Calculated properties

Formula & Space group & Theory & Result \\
\hline
trigonal CaPPb$_{2}$Sb & P3m1, no. 156 & DFT-PBEsol & conventional cell volume 148.7 Å³; number of formula units Z 1 \\
cubic sodium lutetium oxide (Na$_{3}$LuO$_{3}$) & Pm$\bar{3}$m, no. 221 & DFT (LDA) & conventional cell volume (7 atoms) 92.36 Å³ \\
monoclinic titanium cobalt silicide (Ti$_{3}$CoSi$_{4}$) & Pm, no. 6 & MACE-MPA-0 (machine-learned potential) & conventional cell volume 111.1 Å³; number of atoms in the cell 8; volume per atom 13.88 Å³ \\
Sn2GeSi2 & Imm2 & GFN1-xTB (tight binding) & conventional cell volume (20 atoms) 527.8 Å³ \\
orthorhombic PbSTe$_{2}$Zn$_{2}$ & Imm2, no. 44 & DFT-PBEsol & conventional cell volume (12 atoms) 357.0 Å³ \\
rhombohedral intermetallic Ru$_{4}$Ir$_{3}$ & R$\bar{3}$m, no. 166 & PET-OMat-S (machine-learned potential) & conventional cell volume (hexagonal axes) 296.1 Å³; number of formula units Z 3 \\
Zr4MoC4 & I4/m & DFT (r2SCAN) & conventional cell volume 247.0 Å³; number of formula units Z 2 \\
cubic intermetallic MgCoRhAl & F$\bar{4}$3m, no. 216 & DFT (r2SCAN) & conventional cell volume (Z = 4) 213.9 Å³; volume per atom 13.37 Å³ \\
tetragonal CdMgSSe & P4/mmm, no. 123 & DFT-PBEsol & conventional cell volume (4 atoms) 80.39 Å³ \\
triclinic In$_{3}$PSe$_{2}$Te$_{2}$Zn & P1, no. 1 & PET-MAD-S 1.6 (machine-learned potential) & conventional cell volume 266.8 Å³; number of atoms in the cell 9 \\
trigonal Cd$_{3}$Hg$_{3}$S$_{2}$Se$_{4}$ & P3m1, no. 156 & Stillinger-Weber (force field) & conventional cell volume 322.7 Å³; number of formula units Z 1 \\
cubic intermetallic TiPtAl$_{2}$ & Fm$\bar{3}$m, no. 225 & PET-OMat-S (machine-learned potential) & conventional cell volume (16 atoms) 243.1 Å³ \\